First-principles data

r2SCAN+rVV10 gives amorphous SiAlHfON (14.6 at.% Si, 11.3 at.% Al, 10.6 at.% Hf, 55.2 at.% O and 8.2 at.% N) (remark: a learned potential made the glass) a S_vib(300 K) of 1.86 k_B per atom and a ZPE of 90.1 meV atom⁻¹.

r2SCAN meta-GGA predicts that amorphous W–B (74 at.% W and 26 at.% B) (remark: a learned potential made the glass) has a S_vib(300 K) of 3.57 k_B per atom and a ZPE of 45.8 meV atom⁻¹.

r2SCAN+rVV10 gives amorphous indium tin germanium oxide (Sn/(In+Sn+Ge) = 0.35, Ge/(In+Sn+Ge) = 0.3) (remark: a learned potential made the glass) a S_vib(300 K) of 2.42 k_B per atom and a ZPE of 69.6 meV atom⁻¹.

r2SCAN+rVV10 predicts that amorphous Ge–As–S (12 at.% Ge, 7 at.% As and 81 at.% S) (remark: a learned potential made the glass) has a S_vib(300 K) of 3.86 k_B per atom and a ZPE of 42.3 meV atom⁻¹.

r2SCAN meta-GGA predicts that amorphous Co–Zr–Al–Si (74 at.% Co, 11 at.% Zr, 10 at.% Al and 5 at.% Si) (remark: a learned potential made the glass) has a S_vib(300 K) of 3.58 k_B per atom and a ZPE of 37.2 meV atom⁻¹.

r2SCAN+rVV10 gives amorphous Sb–Te (22 at.% Sb and 78 at.% Te) (remark: a learned potential made the glass) a S_vib(300 K) of 6.18 k_B per atom and a ZPE of 16.1 meV atom⁻¹.

r2SCAN+rVV10 gives amorphous IGTO (Sn:Ga:In = 65:29:6) (remark: a learned potential made the glass) a S_vib(300 K) of 2.33 k_B per atom and a ZPE of 69.2 meV atom⁻¹.

r2SCAN+rVV10 gives amorphous Ge–As–Te (44 at.% Ge, 20 at.% As and 36 at.% Te) (remark: a learned potential made the glass) a S_vib(300 K) of 5.10 k_B per atom and a ZPE of 24.1 meV atom⁻¹.

r2SCAN+rVV10 predicts that amorphous As41Ge24Te27Se8 (remark: a learned potential made the glass) has a S_vib(300 K) of 4.98 k_B per atom and a ZPE of 25.6 meV atom⁻¹.

r2SCAN+rVV10 gives amorphous Hf58Ti21Si11Y10 oxide (remark: a learned potential made the glass) a S_vib(300 K) of 2.27 k_B per atom and a ZPE of 72.9 meV atom⁻¹.

r2SCAN+rVV10 predicts that amorphous IGZO (Zn:Ga:In = 69:22:9) (remark: a learned potential made the glass) has a S_vib(300 K) of 2.75 k_B per atom and a ZPE of 60.7 meV atom⁻¹.

r2SCAN meta-GGA gives amorphous Co–Ta–Cu (73 at.% Co, 17 at.% Ta and 10 at.% Cu) (remark: a learned potential made the glass; some cells are partly ordered) a S_vib(300 K) of 3.84 k_B per atom and a ZPE of 33.8 meV atom⁻¹.